Simulation summary

Q: What does r2SCAN+rVV10 give for Si-H glass (24 at.% H, balance Si, 2.041 g/cm3) (remark: a learned potential made the glass)?
A: The vibrational entropy S_vib at room temperature is 2.08 k_B per atom and the vibrational zero-point energy is 94.3 meV/atom.

Q: What does r2SCAN+rVV10 give for Nb0.62Ti0.2Si0.07Te0.11O2.31 glass (remark: a learned potential made the glass)?
A: The vibrational entropy S_vib at room temperature is 2.31 k_B per atom and the vibrational zero-point energy is 73.4 meV/atom.

Task: estimate the r2SCAN+rVV10 result for Ti0.38Zr0.34Ta0.28O2.14 glass (remark: a learned potential made the glass).
Answer: vibrational entropy S_vib at room temperature 2.24 k_B per atom and vibrational zero-point energy 72.2 meV/atom

Task: estimate the r2SCAN+rVV10 result for In0.41Sn0.4Ga0.19O1.7 glass (remark: a learned potential made the glass).
Answer: vibrational entropy S_vib at room temperature 2.49 k_B per atom and vibrational zero-point energy 65.9 meV/atom